Computed values

## Ge1 N2 O1 Si1 [Cm]
DFT-PBE results
cell volume V: 262.0 Å³
number of atoms in the cell: 20
volume per atom: 13.10 Å³

## Ag1 Cu2 Mn1 [R-3m]
SevenNet-l3i5 (machine-learned potential) results
cell volume V (hexagonal axes): 170.6 Å³
number of formula units Z: 3

## As1 Cu2 O4 [I4_1/amd]
DFT (r2SCAN) results
cell volume V: 317.2 Å³
number of atoms in the cell: 28

## PbSiO4 [Cmmm]
SevenNet-0+D3(BJ) (machine-learned potential) results
cell volume V: 130.1 Å³
number of formula units Z: 2

## Br1 Er1 H2 O2 [P2_1/m]
r2SCAN+rVV10 results
cell volume V: 146.3 Å³
number of atoms in the cell: 12

## In1 La2 N1 [Cmcm]
DFT (r2SCAN) results
cell volume V: 390.7 Å³
number of atoms in the cell: 16
volume per atom: 24.42 Å³

## normal spinel MgIn2O4
SevenNet-l3i5 (machine-learned potential) results
cell volume V (Z = 8): 743.9 Å³
volume per atom: 13.28 Å³

## Ba2 F2 Fe1 O2 [I4/mmm]
DFT (r2SCAN) results
cell volume V: 228.5 Å³
number of formula units Z: 2